DFT results

With r²SCAN with spin–orbit coupling, we obtain for electrons in NaMgF3 (Cmcm) a Seebeck coefficient at 900 K and a carrier concentration of 1e+18 cm⁻³ of -558 μV K⁻¹, a Seebeck coefficient at 900 K and a carrier concentration of 1e+19 cm⁻³ of -361 μV K⁻¹ and a Seebeck coefficient at 900 K and a carrier concentration of 1e+20 cm⁻³ of -175 μV K⁻¹. With HSE06 with spin–orbit coupling, we obtain for conduction electrons in MgGa2SnN4 (#121) a Seebeck coefficient at 900 K and a carrier concentration of 1e+18 cm⁻³ of -423 μV K⁻¹, a Seebeck coefficient at 900 K and a carrier concentration of 1e+19 cm⁻³ of -232 μV K⁻¹ and a Seebeck coefficient at 900 K and a carrier concentration of 1e+20 cm⁻³ of -84 μV K⁻¹. With HSE06 with spin–orbit coupling, we obtain for holes in the valence band of olivine LiMgAsO4 a Seebeck coefficient at 900 K and a carrier concentration of 1e+18 cm⁻³ of 792 μV K⁻¹, a Seebeck coefficient at 900 K and a carrier concentration of 1e+19 cm⁻³ of 594 μV K⁻¹, a Seebeck coefficient at 900 K and a carrier concentration of 1e+20 cm⁻³ of 396 μV K⁻¹ and a Seebeck coefficient at 900 K and a carrier concentration of 1e+21 cm⁻³ of 204 μV K⁻¹. With r²SCAN with spin–orbit coupling, we obtain for holes in Ga4AlSb5 (R3m) (remark: The undoped crystal's own electrons and holes change the coefficient by 10 μV/K or more up to 10¹⁸ per cm³ at 600 K and up to 10¹⁹ at 900 K, and the second set's often at heavier doping and lower temperature too. Those values, of which some even have their sign reversed, hang on the gap, and on giving electrons and holes the same relaxation time. r2SCAN usually makes a gap too narrow. HSE06 gives these bands a gap of 0.76 eV) a Seebeck coefficient at 900 K and a carrier concentration of 1e+18 cm⁻³ of -70 μV K⁻¹, a Seebeck coefficient at 900 K and a carrier concentration of 1e+19 cm⁻³ of 308 μV K⁻¹ and a Seebeck coefficient at 900 K and a carrier concentration of 1e+20 cm⁻³ of 170 μV K⁻¹. With HSE06 with spin–orbit coupling, we obtain for conduction electrons in half-Heusler zirconium nickel tin (#216) a Seebeck coefficient at 900 K and a carrier concentration of 1e+18 cm⁻³ of -159 μV K⁻¹, a Seebeck coefficient at 900 K and a carrier concentration of 1e+19 cm⁻³ of -312 μV K⁻¹, a Seebeck coefficient at 900 K and a carrier concentration of 1e+20 cm⁻³ of -269 μV K⁻¹ and a Seebeck coefficient at 900 K and a carrier concentration of 1e+21 cm⁻³ of -105 μV K⁻¹. Calculations on holes in the valence band of ordered Cd0.5Zn0.5Te (#8) with HSE06 with spin–orbit coupling yield a Seebeck coefficient at 900 K and a carrier concentration of 1e+18 cm⁻³ of 612 μV K⁻¹, a Seebeck coefficient at 900 K and a carrier concentration of 1e+19 cm⁻³ of 414 μV K⁻¹, a Seebeck coefficient at 900 K and a carrier concentration of 1e+20 cm⁻³ of 226 μV K⁻¹ and a Seebeck coefficient at 900 K and a carrier concentration of 1e+21 cm⁻³ of 81 μV K⁻¹. Calculations on holes in the valence band of IrBiP (#14) with r²SCAN with spin–orbit coupling (remark: The undoped crystal's own electrons and holes change the coefficient by 10 μV/K or more up to 10¹⁸ per cm³ at 300 K, up to 10¹⁹ at 600 K and up to 10²⁰ at 900 K, and the second set's often at heavier doping and lower temperature too. Those values, of which some even have their sign reversed, hang on the gap, and on giving electrons and holes the same relaxation time. r2SCAN usually makes a gap too narrow. HSE06 gives these bands a gap of 0.44 eV) yield a Seebeck coefficient at 900 K and a carrier concentration of 1e+18 cm⁻³ of -2 μV K⁻¹, a Seebeck coefficient at 900 K and a carrier concentration of 1e+19 cm⁻³ of 29 μV K⁻¹, a Seebeck coefficient at 900 K and a carrier concentration of 1e+20 cm⁻³ of 199 μV K⁻¹ and a Seebeck coefficient at 900 K and a carrier concentration of 1e+21 cm⁻³ of 125 μV K⁻¹. Calculations on holes in Hg2ZnSe3 (Cc) with r²SCAN with spin–orbit coupling (remark: The undoped crystal's own electrons and holes change the coefficient by 10 μV/K or more up to 10¹⁹ per cm³ at 300 K, up to 10²⁰ at 600 K and up to 10²⁰ at 900 K, and the second set's often at heavier doping and lower temperature too. Those values, of which some even have their sign reversed, hang on the gap, and on giving electrons and holes the same relaxation time. r2SCAN usually makes a gap too narrow. HSE06 gives these bands a gap of 0.47 eV) yield a Seebeck coefficient at 900 K and a carrier concentration of 1e+18 cm⁻³ of -66 μV K⁻¹, a Seebeck coefficient at 900 K and a carrier concentration of 1e+19 cm⁻³ of 2 μV K⁻¹, a Seebeck coefficient at 900 K and a carrier concentration of 1e+20 cm⁻³ of 234 μV K⁻¹ and a Seebeck coefficient at 900 K and a carrier concentration of 1e+21 cm⁻³ of 122 μV K⁻¹. Calculations on conduction electrons in CrB-type niobium monoboride (#63) with HSE06 with spin–orbit coupling yield a Seebeck coefficient at 900 K and a carrier concentration of 1e+18 cm⁻³ of -29 μV K⁻¹, a Seebeck coefficient at 900 K and a carrier concentration of 1e+19 cm⁻³ of -29 μV K⁻¹, a Seebeck coefficient at 900 K and a carrier concentration of 1e+20 cm⁻³ of -28 μV K⁻¹ and a Seebeck coefficient at 900 K and a carrier concentration of 1e+21 cm⁻³ of -26 μV K⁻¹. Calculations on holes in the valence band of Y2Hf2O5S2 (#139) with HSE06 with spin–orbit coupling yield a Seebeck coefficient at 900 K and a carrier concentration of 1e+18 cm⁻³ of 657 μV K⁻¹, a Seebeck coefficient at 900 K and a carrier concentration of 1e+19 cm⁻³ of 459 μV K⁻¹, a Seebeck coefficient at 900 K and a carrier concentration of 1e+20 cm⁻³ of 264 μV K⁻¹ and a Seebeck coefficient at 900 K and a carrier concentration of 1e+21 cm⁻³ of 93 μV K⁻¹. With HSE06 with spin–orbit coupling, we obtain for holes in the valence band of CdInAsS (#160) a Seebeck coefficient at 900 K and a carrier concentration of 1e+18 cm⁻³ of 534 μV K⁻¹, a Seebeck coefficient at 900 K and a carrier concentration of 1e+19 cm⁻³ of 386 μV K⁻¹, a Seebeck coefficient at 900 K and a carrier concentration of 1e+20 cm⁻³ of 212 μV K⁻¹ and a Seebeck coefficient at 900 K and a carrier concentration of 1e+21 cm⁻³ of 90 μV K⁻¹. Calculations on electrons in Al2HfO5 (Cmcm) with r²SCAN with spin–orbit coupling yield a Seebeck coefficient at 900 K and a carrier concentration of 1e+18 cm⁻³ of -751 μV K⁻¹, a Seebeck coefficient at 900 K and a carrier concentration of 1e+19 cm⁻³ of -553 μV K⁻¹, a Seebeck coefficient at 900 K and a carrier concentration of 1e+20 cm⁻³ of -355 μV K⁻¹ and a Seebeck coefficient at 900 K and a carrier concentration of 1e+21 cm⁻³ of -164 μV K⁻¹.